DFT results

With SOGGA, we obtain for AgPtY2 [Amm2] a volume per atom of 22.2 Å³ per atom.

Calculations on ZnNi2Sc2 [P4/m] (spin-orbit: if heavy) with linear response in r2SCAN yield a λep of 0.53.